Simulation summary

SrCoTaO5 [C2/c] was studied in r2SCAN+U, where its E_above_hull equals 70 meV/atom, its crystal density equals 6.22 g/cm3 and its ΔHf (incl. SOC) equals -2.665 eV per atom.
Within r2SCAN, the (211) surface of Ta3Ga2 [P4/mbm] (ending in Ta over Ta and 2 Ga) is found to have an E_vac − EF of 4.35 eV.
AsCa4OSb [I4mm, #107] was studied in r2SCAN, where its averaged LO-phonon energy ELO equals 32 meV.
Within r2SCAN, Au2Si [Pna21, #33] is found to have an average Bader charge of Au of -0.47 e and an average Bader charge of Si of 0.94 e.
In2Nb6Ti [C2/m, #12] was studied in r2SCAN, where its net magnetic moment μ equals 0.00 μB per atom.
Within r2SCAN+rVV10, Os3H2C8O8S2 [C2/c] is found to have an average Bader charge of Os of 1.03 e, an average Bader charge of H of -0.24 e, an average Bader charge of C of 1.01 e, an average Bader charge of O of -1.18 e and an average Bader charge of S of -0.62 e.
Within r2SCAN+rVV10, NaTbIn2Cl6 [P21/c] is found to have a terbium 5d occupation number per atom of 1.7, an indium 5s occupation number per atom of 2.0, an In 5s-band center vs. VBM (occupied states) of -1.73 eV, an indium 5p occupation number per atom of 0.7, a chlorine 3p occupation number per atom of 5.5 and a Cl 3p-band center vs. VBM (occupied states) of -2.52 eV.
Within HSE06, Co3Pd2 [R-3m, #166] (spins alternating (11-20) planes) is found to have a net magnetic moment μ of 0.00 μB per atom.